First-principles data

[r2SCAN+rVV10] NiSnS (nickel tin sulfide) in P213: volume of the unit cell (12 atoms) = 201.2 Å³
[r2SCAN+U] Ba2BiCoO5 in P-1: volume of the conventional unit cell = 306.7 Å³, number of formula units Z = 2
[DFT (LDA)] FeAs (iron arsenide) in F-43m: unit-cell volume (Z = 4) = 134.1 Å³
[DFT-r2SCAN] AgKRbPS4 in I-4: conventional cell volume = 424.8 Å³, number of formula units Z = 2
[rVV10] Sn3TeSe8 in R-3m: conventional cell volume (hexagonal axes) = 1001 Å³, number of formula units Z = 3
[DFT-r2SCAN] FeNi3Rh2 in C2/m: volume of the conventional unit cell = 145.8 Å³, number of atoms in the cell = 12, volume per atom = 12.15 Å³
[WC] NaAuBr2 in R-3m: unit cell volume (hexagonal axes, 12 atoms) = 295.9 Å³
[vdW-DF-cx] La2SnTe7 in Cmmm: cell volume (20 atoms) = 633.8 Å³
[r2SCAN+rVV10] pyrite-type MgTe2 in Pa-3: conventional cell volume (Z = 4) = 349.6 Å³, volume per atom = 29.13 Å³
[PBE+D3(BJ)] fcc Cu: unit-cell volume (4 atoms) = 45.43 Å³
[MACE-MPA-0 (machine-learned potential)] Li4Ag2ZnGe (lithium silver zinc germanide) in R3m: unit cell volume (hexagonal axes) = 375.6 Å³, number of atoms in the cell = 24
[DFT-PBEsol] TiNi2Al in P4/mmm: conventional cell volume = 50.29 Å³, number of formula units Z = 1
[DFT-r2SCAN] CaZnSi3O8 in P-1: unit cell volume (Z = 2) = 337.7 Å³
[DFT (LDA)] HgPbSn2SeTe3 in Amm2: volume of the unit cell = 463.0 Å³, number of atoms in the cell = 16
[PET-OMAD-S (machine-learned potential)] LaAlSi (lanthanum aluminum silicide) in P-6m2: conventional cell volume (3 atoms) = 66.77 Å³, volume per atom = 22.26 Å³
[DFT-r2SCAN] Nb4PdPt3Ge4 (niobium palladium platinum germanide) in Pm: conventional cell volume = 191.8 Å³, number of formula units Z = 1, volume per atom = 15.98 Å³
[DFT-HSE06] CsRbLi2Br4 (cesium rubidium lithium bromide) in Amm2: unit cell volume = 539.2 Å³, number of atoms in the cell = 16
[r2SCAN+U] BeCrO4 (beryllium chromium oxide) in Cc: cell volume V (24 atoms) = 364.1 Å³
[DFT-r2SCAN] MoAs4 (molybdenum arsenide) in C2/c: volume of the conventional unit cell (Z = 4) = 396.2 Å³
[DFT-r2SCAN] V2SiO4 in Fd-3m: volume of the unit cell = 552.7 Å³, number of atoms in the cell = 56
[PET-MAD-S 1.6 (machine-learned potential)] Be4CdSSe4 in I-4m2: conventional cell volume = 371.0 Å³, number of formula units Z = 2
[HISS] Ti3In intermetallic in P4/mmm: cell volume (Z = 1) = 71.44 Å³
[r2SCAN+rVV10] cubic NiO: unit cell volume = 71.44 Å³, number of atoms in the cell = 8
[MACE-MPA-0 (machine-learned potential)] MnPdTe4 (manganese palladium telluride) in C2/m: unit cell volume (Z = 2) = 310.6 Å³
[DFT-PBE] GdScSi (gadolinium scandium silicide) in I4/mmm: unit cell volume (12 atoms) = 278.5 Å³, volume per atom = 23.21 Å³
[r2SCAN+rVV10] LaI2 (lanthanum iodide) in R-3m: cell volume V (hexagonal axes, 9 atoms) = 360.8 Å³, volume per atom = 40.09 Å³
[DFT-PBEsol] RbKPdH2 in I4mm: cell volume = 213.8 Å³, number of atoms in the cell = 10, volume per atom = 21.38 Å³
[DFT-r2SCAN] FePd4Ni4 intermetallic in C2/m: unit cell volume = 231.0 Å³, number of formula units Z = 2, volume per atom = 12.83 Å³
[DFT-PBEsol] wurtzite ZnO: cell volume (4 atoms) = 47.43 Å³, volume per atom = 11.86 Å³
[DFT-r2SCAN] Sc4Hf3Zr2C6N2HF in R3m: unit cell volume (hexagonal axes, Z = 3) = 693.1 Å³
[SCAN] RhCu intermetallic in P-6m2: unit-cell volume = 25.38 Å³, number of atoms in the cell = 2
[SevenNet-l3i5 (machine-learned potential)] SrHfAu2 intermetallic in P4/mmm: unit cell volume (Z = 1) = 92.73 Å³